formula, symmetry, system, theory, remark, result
CdZn2O3, No. 36, -, DFT (r2SCAN), -, lowest zone-center optical phonon frequency (negative if imaginary) 44.06 1/cm; average lattice thermal conductivity at 300 K 10.25 W m⁻¹ K⁻¹; average lattice thermal conductivity of the isotopically pure crystal at 300 K 10.75 W m⁻¹ K⁻¹
PH4Br, P4/nmm, +4.5% shear strain between [100] and [001], HSE06+D3, -, lowest zone-center optical phonon frequency (negative if imaginary) 61.00 1/cm
L11 PtCu, -, at 9 GPa, rev-vdW-DF2, -, lowest zone-center optical phonon frequency (negative if imaginary) 119.0 1/cm
chalcopyrite MgSiP2, -, -, DFT (r2SCAN), -, lowest zone-center optical phonon frequency (negative if imaginary) 132.5 1/cm; average lattice thermal conductivity at 300 K 26.29 W m⁻¹ K⁻¹; κ_L perpendicular to c at 300 K 26.41 W m⁻¹ K⁻¹; κ_L along the c axis at 300 K 26.04 W m⁻¹ K⁻¹; average lattice thermal conductivity of the isotopically pure crystal at 300 K 26.90 W m⁻¹ K⁻¹
TaRh, No. 51, on the lattice of MoRh, DFT (PBEsol), "doubtful: differences from other cells or methods may come from unequal k-meshes, smearings or other settings", lowest zone-center optical phonon frequency (negative if imaginary) 46.31 1/cm
Li2Ta2Se3S, No. 156, -, DFT (PBEsol), -, lowest zone-center optical phonon frequency (negative if imaginary) 41.02 1/cm; mean electronic dielectric constant ε_∞ 12.40; isotropically averaged refractive index n(λ → ∞) 3.521
SrLaAg2Si2, P-3m1, -, SevenNet-l3i5 (machine-learned potential), -, lowest zone-center optical phonon frequency (negative if imaginary) 73.32 1/cm
rock-salt GaN, Fm-3m, +3% biaxial strain in the (110) plane, PET-OMat-S (machine-learned potential), -, lowest zone-center optical phonon frequency (negative if imaginary) -93.70 1/cm
B1 ScSe, -, "+2% biaxial strain in the (001) plane, other dimensions held", DFT (LDA), -, lowest zone-center optical phonon frequency (negative if imaginary) 224.4 1/cm
ordered Zr0.5Hf0.5V2, No. 216, on the lattice of ZrV4W, DFT (PBEsol), -, lowest zone-center optical phonon frequency (negative if imaginary) 148.8 1/cm
ZrAuIn, No. 186, -, hybrid DFT (HSE06), -, lowest zone-center optical phonon frequency (negative if imaginary) 67.08 1/cm
Li2CdGeS2Te2, No. 42, -, hybrid DFT (HSE06), -, lowest zone-center optical phonon frequency (negative if imaginary) 48.14 1/cm